Calculated properties

formula	symmetry	functional	layer electron affinity [eV]	layer thickness between outermost nuclei [Å]	layer spacing in the crystal [Å]	shortest contact between layers [Å]
aluminum telluride	No. 14	r2SCAN+rVV10	3.00	4.33	7.16	4.10